Q: What does r2SCAN meta-GGA give for Li2MgMn2O6 [C2221] (remark: the magnetic order is undecided)?
A: The net magnetic moment is 0.0 μB per atom.

Q: What does r2SCAN meta-GGA give for BaLaIn [P4/nmm]?
A: The net magnetic moment is 0.1 μB per atom.

Task: estimate the HSE06 hybrid DFT result for CsAs$_{3}$O$_{8}$ [C2/c].
Answer: net magnetic moment 0.0 μB per atom

Q: What does DFT (PBEsol) give for a (100) film of VCo4Ga3 (about 8 Å thick ({110} on the underlying cubic axes), with Cu for the outermost Co)?
A: The net magnetic moment is 0.1 μB per atom.

Q: What does r2SCAN meta-GGA give for Rb2Nb6P3S6 [P-62m]?
A: The net magnetic moment is 0.0 μB per atom.

Task: estimate the r2SCAN+U result for SmCuO$_{3}$ [Pnma] (remark: 4f moments left out).
Answer: net magnetic moment 0.0 μB per atom